With r²SCAN+rVV10 with HSE06 band edges, we obtain for I4/mmm KAgO(110) on Pmc21 AlInN2(110) [wurtzite (10-10)] a valence band offset of the film with respect to the substrate of -1.19 eV and a conduction band offset of the film with respect to the substrate of -0.74 eV.
With r2SCAN, we obtain for CuYCaSi3 (Fmmm) a Ca-3d N(E_F) per eV per Ca atom of 0.31, an Y-4d N(E_F) per eV per Y atom of 0.91, a Cu-3d N(E_F) per eV per Cu atom of 0.094 and a Si-3p N(E_F) per eV per Si atom of 0.17.
With r²SCANh, we obtain for Ag8Cd4TiSi3S16 (I-4m2) a calculated band gap with SOC of 1.96 eV, a density of 4.51 g/cm^3 and a ΔE vs. competing phases of 23 meV per atom.
Calculations on AuGeTaO5 (C2/c) with r2SCAN yield a volume of 13.8 Å³ per atom.